According to r2SCAN+rVV10, rhombohedral Bi2GeS4 (R-3m) has a ρ_calc of 6.05 g/cm³, an energy above the convex hull of competing phases of 68 meV per atom and an atomisation energy per atom of 3.41 eV/atom.
According to r²SCAN, MoSBr (F-43m) has a ρ_calc of 5.48 g/cm³, an energy above the convex hull of competing phases of -24 meV per atom and an atomisation energy per atom of 4.23 eV/atom.
At the r2SCAN+rVV10 level, a-Al0.82Zr0.18Ox (remark: a learned potential made the glass) shows a volumetric mass density of 3.770 g/cm³, a modulus of elasticity of 166.365 GPa, a cation coordination number (mean) of 5.000, an average bond distance of 1.892 angstrom and an energy of formation of -3.310 eV/atom.
According to r²SCAN, tetragonal Ti2Mn (I4/mmm) has a ρ_calc of 5.66 g/cm³.
According to r²SCAN, Al2PbZrO6 (R3) (R3 order with 50% unlike pairs) has a ρ_calc of 6.556 g/cm³, a mean distance to the closest neighbouring atom of 1.988 angstrom, a lattice constant a of 5.268 angstrom and a c of 28.35 angstrom.
According to r2SCAN+rVV10, amorphous Al76Zr18Si6 oxide (remark: a learned potential made the glass) has a density d of 3.62 g/cm³.
According to r²SCAN, Lu5Pd2Bi (I4/mcm) has a ρ_calc of 11.08 g/cm³, an energy above the convex hull of competing phases of -4 meV per atom, an atomisation energy per atom of 4.74 eV/atom and a Fermi-level density of states of 0.52 per eV per atom.
According to r2SCAN+U, rhombohedral YCu3CrTc3O12 (R-3) has a ρ_calc of 6.52 g/cm³ and an energy above the convex hull of competing phases of 25 meV per atom.